DFT results

Q: What does MS-PBEl give for cubic MnSi (manganese monosilicide) (space group Pm-3m)?
A: The volume of the conventional unit cell (2 atoms) is 21.23 Å³.

Task: estimate the MEAM (force field) result for rhombohedral CoNi (space group R-3m).
Answer: volume of the conventional unit cell (hexagonal axes, Z = 3) 65.99 Å³

Task: estimate the r2SCAN+D3(BJ) result for tetragonal Pd5SnTe2 (space group I4/mmm).
Answer: volume of the conventional unit cell 313.1 Å³ and number of formula units Z 2

Task: estimate the PET-OMat-S (machine-learned potential) result for rhombohedral InF3 (indium fluoride) (space group R-3c).
Answer: volume of the conventional unit cell (hexagonal axes) 388.3 Å³ and number of atoms in the cell 24

Task: estimate the r2SCAN result for monoclinic MnFe3Ga (space group P21/m).
Answer: volume of the conventional unit cell (Z = 2) 126.2 Å³

Task: estimate the BEEF-vdW result for monoclinic ZrAuGa (space group C2/m).
Answer: volume of the conventional unit cell 226.1 Å³ and number of formula units Z 4

Q: What does SevenNet-0 (machine-learned potential) give for hexagonal cadmium telluride?
A: The volume of the conventional unit cell (4 atoms) is 145.7 Å³.

Q: What does HSE06 give for orthorhombic CaCuO2 (space group Cmmm)?
A: The volume of the conventional unit cell (16 atoms) is 188.1 Å³.

Q: What does PBE give for cubic La4SbBi3 (space group Pm-3m)?
A: The volume of the conventional unit cell (Z = 1) is 291.1 Å³.

Task: estimate the PBEsol result for orthorhombic MgZn5S6 (space group C222).
Answer: volume of the conventional unit cell (Z = 2) 474.2 Å³

Q: What does r2SCAN give for MoFeNi2 (space group I-4m2)?
A: The volume of the conventional unit cell (Z = 2) is 95.28 Å³.

Q: What does GFN1-xTB (tight binding) give for Ti (space group Im-3m)?
A: The volume of the conventional unit cell (2 atoms) is 35.52 Å³.

Task: estimate the PBEsol result for trigonal CaBeSbH (space group P3m1).
Answer: volume of the conventional unit cell (Z = 1) 66.63 Å³

Q: What does PBEsol give for tetragonal Mn2FeIn (space group P4/mmm)?
A: The volume of the conventional unit cell (4 atoms) is 54.26 Å³.

Q: What does rVV10 give for trigonal InAlSeS (space group P3m1)?
A: The volume of the conventional unit cell (4 atoms) is 104.6 Å³.

Q: What does PBE give for hexagonal Sm2ReOs3 (space group P63/mmc)?
A: The volume of the conventional unit cell is 225.1 Å³ and the number of atoms in the cell is 12.